Computed values

1. CdI2-type GeI2 (space group P-3m1, #164): r2SCAN+rVV10 modulus of rigidity 10.6 GPa, Young's modulus 26.6 GPa, negative ratio of transverse to axial strain 0.26, ρ_calc 5.09 g/cc, bulk modulus 17.2 GPa, A^U 1.6
2. GaN, complex of an interstitial fluorine atom and a gallium monovacancy (F_i–V_Ga): r2SCAN (remark: v_Ga–F_i can rearrange into a lower defect) (−/2−) thermodynamic transition level above the valence band edge 1.56 eV
3. KTlMoCl6 (space group P-31c): r2SCAN+U+rVV10 absolute value of the nuclear quadrupole coupling constant of chlorine 24.7 MHz, maximum chlorine nuclear quadrupole resonance (NQR) frequency 12.5 MHz
4. orthorhombic KAuO2 (space group Cmce, #64): r2SCAN enthalpy of formation -0.92 eV/atom
5. AlN, complex of aluminum-site titanium and nitrogen-site carbon (Ti_Al–C_N): HSE06 (remark: C_N–Ti_Al(+4) may not be converged) (4+/+) thermodynamic transition level above the valence band edge 0.01 eV, (4+/+) thermodynamic transition level below the conduction band edge 5.59 eV
6. hexagonal MgFe6Sn6 (space group P6/mmm, #191): r2SCAN imaginary part of the interband dielectric function at 3 eV 20, imaginary part of the interband dielectric function at 5 eV 10
7. tetragonal La2Ir3GaGe4 (space group P-4m2, #115): r2SCAN volume per atom 19.1 Å3/atom
8. rhombohedral ZnSnF6 (space group R-3, #148), fluorine monovacancy (V_F): r2SCAN with HSE06 band edges photoluminescence linewidth at room temperature for recombination of a valence-band hole with the defect in charge state 0 0.84 eV
9. monoclinic NpH2F4 (space group P2/m, #10): r2SCAN+rVV10 shifted to the HSE06 gap n(0) 1.50, optical permittivity ε_opt 2.26, refractive index at 589 nm 1.52, optical anisotropy Δn in the long-wavelength limit 0.069, refractive-index anisotropy at 589 nm 0.080, Abbe number 39
10. tetragonal FeCo5Ga4 (space group P4/mmm, #123): r2SCAN modulus of rigidity 96 GPa, Young's modulus 246 GPa
11. rhombohedral SrSn3Se4 (space group R-3m, #166): HSE06 theoretical min. direct gap 0.46 eV, theoretical band gap including spin-orbit coupling 0.40 eV
12. hexagonal LaPt6Ga4 (space group P-6m2, #187): r2SCAN width of the hyperbolic frequency range 0.00 eV, mean interband ε″ (800–2500 nm) 28
13. orthorhombic La3Pd4Sn4 (space group Immm, #71): r2SCAN theoretical bandgap energy 0.00 eV
14. tetragonal WIr4Ag3 (space group I4/mmm, #139): optB88-vdW theoretical bandgap energy 0.00 eV
15. tetragonal NbMnPd6 (space group P4/mmm, #123), at 10 GPa: r2SCAN elastic stiffness c13 190.9 GPa, elastic stiffness c33 318.0 GPa, elastic stiffness c44 130.8 GPa, largest atomic spin magnetic moment 4.298 μB, Poisson's ratio (Voigt–Reuss–Hill average) 0.314, vL (polycrystal) 5.697 km s⁻¹
16. monoclinic KSmP2S6 (space group P21, #4): r2SCAN wavenumber ν̃ of the most intense IR line 657 cm-1, intensity of the strongest infrared line 442 km/mol, sum of infrared (IR) band intensities 2790 km/mol, highest LO frequency of the IR-active modes 674 cm-1